Within r2SCAN meta-GGA, TlNaRb2F6 (space group Fm-3m, No. 225) is found to have a unit cell volume of 680.0 Å³ and a number of formula units Z of 4.
Within DFT (PBEsol), Ru2BiMnO6 (space group R3, No. 146) is found to have a volume of the unit cell (hexagonal axes) of 338.1 Å³ and a number of atoms in the cell of 30.
Sn5Ir2Ba (space group Immm, No. 71) was studied in r2SCAN meta-GGA, where its unit cell volume (16 atoms) equals 405.2 Å³.
W3MoS4Te2Se2 (space group Pm) was studied in r2SCAN+D3(BJ), where its conventional cell volume equals 245.5 Å³, its number of formula units Z equals 1 and its volume per atom equals 20.46 Å³.
Ba3ZnHgP4 (space group Cm) was studied in PET-OMAD-S (machine-learned potential), where its volume of the conventional unit cell (Z = 2) equals 465.7 Å³.
Within r2SCAN+rVV10, K2NaCoCl6 (space group C2/m) is found to have a cell volume V of 467.8 Å³ and a number of formula units Z of 2.
MgRb2HF3 (space group Immm, No. 71) was studied in SevenNet-0 (machine-learned potential), where its volume of the conventional unit cell (14 atoms) equals 246.8 Å³.
X2-Lu2SiO5 (space group C2/c) was studied in r2SCAN meta-GGA, where its unit-cell volume equals 819.2 Å³ and its number of formula units Z equals 8.
Within HSE06 hybrid DFT, Sc4N2O3 (space group C2/m, No. 12) is found to have a cell volume (18 atoms) of 224.0 Å³.
Within r2SCAN meta-GGA, CuAuBa2 (space group Amm2, No. 38) is found to have a conventional cell volume of 265.7 Å³ and a number of atoms in the cell of 8.
Fe4LiNa3O8 (space group P4_332, No. 212) was studied in r2SCAN meta-GGA, where its cell volume V equals 645.1 Å³ and its number of formula units Z equals 4.
Within MACE-MPA-0 (machine-learned potential), Al2ScBiO6 (space group I-42m, No. 121) is found to have a conventional cell volume of 207.5 Å³, a number of formula units Z of 2 and a volume per atom of 10.38 Å³.